compound; symmetry; method; result
Co1 Fe6 Rh2; I4/mmm; DFT (r2SCAN); volume of the unit cell (18 atoms) 223.6 Å³
Ta2VO7; P21/c; r2SCAN+U+rVV10; "volume of the unit cell 518.0 Å³; number of atoms in the cell 40; volume per atom 12.95 Å³"